Simulation summary

compound  space group  theory  cell volume V [Å³]  number of formula units Z  volume per atom [Å³]
V<sub>6</sub>IrAu  Pm-3, no. 200  r2SCAN meta-GGA  110.2  1  13.78